DFT results

DFT (r2SCAN) gives V₂Cr₄Zn₃C₃ [C2/c, no. 15] a total magnetic moment per atom of 0.0 μB/atom.
DFT (PBEsol) gives YSc₂In₂N₅ [C2/m, no. 12] an effective mass of electrons of 0.72 m_0.
DFT (r2SCAN) gives VPd₄Pt₃ [Pmmn, no. 59] a V-site μ_spin magnitude (incl. SOC) of 0.91 Bohr magnetons.
SevenNet-l3i5 (machine-learned potential) gives LaTaN2O [Fmmm] a mean atomic volume of 13 Å³/atom.
DFT (r2SCAN) predicts that NaCl-type erbium arsenide has a σ_abs/V for a small spherical nanoparticle in water at λ = 400–700 nm of 12 μm²/μm³ and a σ_abs/V for a small spherical nanoparticle in water at λ = 700–1350 nm of 3.8 μm²/μm³.
r2SCAN+rVV10 gives CaBi₂Se₄ [R3̄m, no. 166] a root-mean-square displacement of calcium along the c axis at 298 K of 0.110 Å, an rms thermal displacement of Ca atoms normal to the c axis at 298 K of 0.101 Å, a root-mean-square displacement of bismuth along the c axis at 298 K of 0.120 Å, an rms thermal displacement of Bi atoms normal to the c axis at 298 K of 0.105 Å, a root-mean-square displacement of selenium along the c axis at 298 K of 0.107 Å and an rms thermal displacement of Se atoms normal to the c axis at 298 K of 0.105 Å.
DFT (r2SCAN) predicts that Sc₃Zn₃Al [Imm2, no. 44] has a resistivity × MFP, worst axis of 27.8 ×10⁻¹⁶ Ω m² and a charge-current spin polarization P_j of -8 %.
HSE06+BSE predicts that H₂Ca₂O₃ [P3̄m1, no. 164] (uniaxial strain ε = -0.8% along [112̄0]) has a median of the energy distribution of optical transitions of 9.001 eV.
DFT (r2SCAN) predicts that Ti4Ta2Nb [P-1] has a Ti-site μ_spin magnitude (incl. SOC) of 0.46 Bohr magnetons.
hybrid DFT (HSE06) predicts that Ag2MnGaS4 [I-4] has a computed band gap in one spin channel of 3.33 eV.
hybrid DFT (HSE06) gives MgPd₂Sn [Fm3̄m, no. 225] a ΔE_f of -0.9 eV per atom.
AM05 gives In [I4/mmm] a spectral reflectance at 589 nm of 88.23 %, a refractive index at 589 nm of 1.159, a k (589 nm) of 5.891, a refractive index at 193 nm of 0.118 and a k (193 nm) of 1.748. Measurements on it find a refractive index of 1 (at 488 nm).
r2SCAN+U gives Cr₂Ge₂O₇ [C2/m, no. 12] an electron effective mass for density of states calculations of 3.0 m_0, a 300 K effective density of conduction-band states N_C of 1.3e+20 per cm³, a spacing of the two lowest conduction bands in the spin channel of the CBM of 0.24 eV, an effective mass of holes of 5.8 m_0, a m_h* (DOS) of 9.2 m_0 and a valence band effective density of states N_v at 300 K of 7e+20 per cm³.
DFT (r2SCAN) predicts that MgGa₂SnN₄ [Pc, no. 7] has a mean atomic volume of 13 Å³/atom.
hybrid DFT (HSE06) predicts that Li3LaTi2Ta2O12 [Pn-3] has a total magnetic moment per atom of 0.0 μB/atom.
DFT (r2SCAN) predicts that Er₂MnC₄ [P1̄, no. 2] has an elastic stiffness C11 of 266 GPa, an elastic stiffness C12 of 53.6 GPa, an elastic stiffness C13 of 53.8 GPa, an elastic stiffness C22 of 216 GPa, an elastic stiffness C23 of 142 GPa and an elastic stiffness C33 of 242 GPa.